Mo on Ti's site in anatase TiO2 in I41/amd was studied in r2SCAN with HSE06 band edges (remark: further charges may be stable), where its zero-phonon energy for hole capture at a centre of charge +1 equals 2.89 eV, its reorganisation energy λ for hole capture by a centre of charge +1 equals 0.80 eV, its mean phonon energy ħω for hole capture at q = +1 equals 83 meV, its lower-bound Huang-Rhys factor for capture of a hole by the defect with charge +1 equals 9.7, its classical barrier for nonradiative hole capture in charge state +1 equals 1.35 eV and its emission peak energy for radiative hole capture in charge state +1 equals 2.08 eV. Interstitial O in Sc11Nb3O24 in P1 (in the growth that favours it most) was studied in r2SCAN with HSE06 band edges, where its defect formation energy E^f for a mid-gap Fermi level equals 1.29 eV. Within DFT (r2SCAN), monoclinic BaSc₂F₈ in C2 is found to have an electron m* (∥ b) of 5.6 mₑ and a me* along c of 12 mₑ. Pdᵢ diffusion in aluminum arsenide (neutral charge state) was studied in DFT (r2SCAN) (remark: The lowest form's or the saddle's largest moves, in the smaller cell and then in HSE06, add up to over 0.8 Å, so HSE06's value is less sure), where its energy barrier for migration in three dimensions equals 0.08 eV.